Y2Fe2RhIr2B4 (Fmmm) by r²SCAN => Ir 5d PDOS per atom integrated over occupied states 7.8, E_F-referenced center of mass of the occupied Ir 5d partial DOS -3.50 eV, B 2p PDOS per atom integrated over occupied states 2.5, E_F-referenced center of mass of the occupied B 2p partial DOS -3.83 eV
CaNi₂TeO₆ (No. 146) by r2SCAN+U => O 2p PDOS per atom integrated over occupied states 5.1, occupied O 2p band centre relative to the VBM -2.78 eV
Cs2IrAgH6 (P-3m1) by r²SCAN => Cs 5p PDOS per atom integrated over occupied states 6.0, occupied Cs 5p band centre relative to the VBM -8.00 eV, Ir 5d PDOS per atom integrated over occupied states 8.1, occupied Ir 5d band centre relative to the VBM -1.47 eV, Ag 4d PDOS per atom integrated over occupied states 9.9, occupied Ag 4d band centre relative to the VBM -2.49 eV
Nb₄NiAs (No. 124) by r²SCAN => As 4p PDOS per atom integrated over occupied states 3.5, E_F-referenced center of mass of the occupied As 4p partial DOS -5.15 eV
Ba₂Au₂BiAs (No. 187) by r2SCAN+rVV10 => Bi 6p PDOS per atom integrated over occupied states 4.3, E_F-referenced center of mass of the occupied Bi 6p partial DOS -2.64 eV, As 4s PDOS per atom integrated over occupied states 1.8, E_F-referenced center of mass of the occupied As 4s partial DOS -11.09 eV, As 4p PDOS per atom integrated over occupied states 4.4, E_F-referenced center of mass of the occupied As 4p partial DOS -2.87 eV
HfTiNiRh (No. 216) by r²SCAN => Rh 4d PDOS per atom integrated over occupied states 8.3, E_F-referenced center of mass of the occupied Rh 4d partial DOS -3.61 eV
KMnIn₂Cl₅ (No. 36) by r2SCAN+U+rVV10 => K 3p PDOS per atom integrated over occupied states 6.0, occupied K 3p band centre relative to the VBM -12.80 eV, Mn 3d PDOS per atom integrated over occupied states 5.2, occupied Mn 3d band centre relative to the VBM -3.68 eV, In 5s PDOS per atom integrated over occupied states 1.9, occupied In 5s band centre relative to the VBM -2.16 eV
Rb₂NaAgSe₂ (No. 72) by r2SCAN+rVV10 => Rb 4p PDOS per atom integrated over occupied states 6.0, occupied Rb 4p band centre relative to the VBM -11.14 eV, Ag 4d PDOS per atom integrated over occupied states 9.9, occupied Ag 4d band centre relative to the VBM -3.07 eV, Se 4p PDOS per atom integrated over occupied states 5.3, occupied Se 4p band centre relative to the VBM -1.40 eV
Y₇BBr₁₂ (No. 148) by r2SCAN+rVV10 => Y 4d PDOS per atom integrated over occupied states 1.8, E_F-referenced center of mass of the occupied Y 4d partial DOS -3.37 eV, B 2p PDOS per atom integrated over occupied states 2.7, E_F-referenced center of mass of the occupied B 2p partial DOS -1.79 eV, Br 4p PDOS per atom integrated over occupied states 5.3, E_F-referenced center of mass of the occupied Br 4p partial DOS -5.36 eV
K₂CdI₄ (No. 11) by r2SCAN+rVV10 => K 3p PDOS per atom integrated over occupied states 6.0, occupied K 3p band centre relative to the VBM -12.91 eV, Cd 4d PDOS per atom integrated over occupied states 10, occupied Cd 4d band centre relative to the VBM -7.66 eV, I 5p PDOS per atom integrated over occupied states 5.6, occupied I 5p band centre relative to the VBM -1.16 eV
PrCu3Ru4O12 (Im-3) by r2SCAN+U => Pr 5d PDOS per atom integrated over occupied states 1.2, E_F-referenced center of mass of the occupied Pr 5d partial DOS -4.97 eV, Cu 3d PDOS per atom integrated over occupied states 9.3, E_F-referenced center of mass of the occupied Cu 3d partial DOS -4.06 eV, Ru 4d PDOS per atom integrated over occupied states 6.0, E_F-referenced center of mass of the occupied Ru 4d partial DOS -3.64 eV
Ba₅ZrN₄F₂ (No. 38) by r²SCAN => Ba 5p PDOS per atom integrated over occupied states 5.9, occupied Ba 5p band centre relative to the VBM -12.76 eV, Zr 4d PDOS per atom integrated over occupied states 2.5, occupied Zr 4d band centre relative to the VBM -1.78 eV, N 2p PDOS per atom integrated over occupied states 4.5, occupied N 2p band centre relative to the VBM -1.17 eV
Zr₂GaAl₂ (No. 43) by r²SCAN => Al 3p PDOS per atom integrated over occupied states 2.2, E_F-referenced center of mass of the occupied Al 3p partial DOS -2.80 eV
MoGeSi (No. 129) by r²SCAN => Si 3p PDOS per atom integrated over occupied states 2.7, E_F-referenced center of mass of the occupied Si 3p partial DOS -4.89 eV
TlSr₂Cu₂AmO₇ (No. 25) by r2SCAN+U => Tl 6s PDOS per atom integrated over occupied states 0.9, occupied Tl 6s band centre relative to the VBM -6.51 eV, Tl 6p PDOS per atom integrated over occupied states 0.8, occupied Tl 6p band centre relative to the VBM -3.73 eV, Cu 3d PDOS per atom integrated over occupied states 9.2, occupied Cu 3d band centre relative to the VBM -4.73 eV
Y3Te2Se2 (C2/m) by r2SCAN+rVV10 => Y 4d PDOS per atom integrated over occupied states 2.0, Te 5s PDOS per atom integrated over occupied states 1.7, E_F-referenced center of mass of the occupied Te 5s partial DOS -11.76 eV, Te 5p PDOS per atom integrated over occupied states 4.6, E_F-referenced center of mass of the occupied Te 5p partial DOS -3.26 eV, Se 4p PDOS per atom integrated over occupied states 4.7
LiPbCu₂Cl₆ (No. 5) by r2SCAN+U+rVV10 => Pb 6s PDOS per atom integrated over occupied states 2.0, occupied Pb 6s band centre relative to the VBM -6.76 eV, Pb 6p PDOS per atom integrated over occupied states 1.2, Cu 3d PDOS per atom integrated over occupied states 9.6, occupied Cu 3d band centre relative to the VBM -2.54 eV, Cl 3p PDOS per atom integrated over occupied states 5.6
HfZrTiNi₂Pd₂As₄ (No. 6) by r²SCAN => Hf 5d PDOS per atom integrated over occupied states 3.1, E_F-referenced center of mass of the occupied Hf 5d partial DOS -3.31 eV, Zr 4d PDOS per atom integrated over occupied states 3.1, E_F-referenced center of mass of the occupied Zr 4d partial DOS -3.10 eV, Ti 3d PDOS per atom integrated over occupied states 2.9, E_F-referenced center of mass of the occupied Ti 3d partial DOS -2.27 eV
RbUO₃I (No. 11) by r2SCAN+rVV10 => Rb 4p PDOS per atom integrated over occupied states 6.0, occupied Rb 4p band centre relative to the VBM -9.47 eV, U 6d PDOS per atom integrated over occupied states 1.8, occupied U 6d band centre relative to the VBM -3.91 eV, U 5f PDOS per atom integrated over occupied states 2.6, occupied U 5f band centre relative to the VBM -2.48 eV
Ta₅CuS (No. 216) by r²SCAN => Ta 5d PDOS per atom integrated over occupied states 4.1, E_F-referenced center of mass of the occupied Ta 5d partial DOS -2.36 eV, Cu 3d PDOS per atom integrated over occupied states 9.6, E_F-referenced center of mass of the occupied Cu 3d partial DOS -3.56 eV, S 3p PDOS per atom integrated over occupied states 4.3, E_F-referenced center of mass of the occupied S 3p partial DOS -6.91 eV
Sc4Mg (I4/mmm) by r²SCAN => Sc 3d PDOS per atom integrated over occupied states 1.9, E_F-referenced center of mass of the occupied Sc 3d partial DOS -0.92 eV
La2Ga2Sn (Cmcm) by r²SCAN => La 5d PDOS per atom integrated over occupied states 2.1, E_F-referenced center of mass of the occupied La 5d partial DOS -1.64 eV, La 4f PDOS per atom integrated over occupied states 0.1, E_F-referenced center of mass of the occupied La 4f partial DOS -1.39 eV, Ga 4s PDOS per atom integrated over occupied states 1.0, E_F-referenced center of mass of the occupied Ga 4s partial DOS -6.61 eV
SrPd₄Zn₆ (No. 187) by r²SCAN => Pd 4d PDOS per atom integrated over occupied states 9.6, E_F-referenced center of mass of the occupied Pd 4d partial DOS -3.12 eV, Zn 3d PDOS per atom integrated over occupied states 10, E_F-referenced center of mass of the occupied Zn 3d partial DOS -7.32 eV
Ba₂AlPaO₆ (No. 225) by r²SCAN => Ba 5p PDOS per atom integrated over occupied states 5.9, occupied Ba 5p band centre relative to the VBM -10.63 eV, Al 3p PDOS per atom integrated over occupied states 0.7, occupied Al 3p band centre relative to the VBM -3.18 eV, Pa 6d PDOS per atom integrated over occupied states 1.9, occupied Pa 6d band centre relative to the VBM -2.81 eV